compound	symmetry	system	functional	remark	result
CaAgBr$_3$	#164	-	DFT-r2SCAN	-	ε$_∞$ (r2SCAN) 3.37
Ti$_2$InN	#194	neutral In antisite on the Ti site, 32-atom supercell, elemental reference states	DFT-PBE	doubtful: it includes the strain energy of another functional's geometry	energy of formation 4.53 eV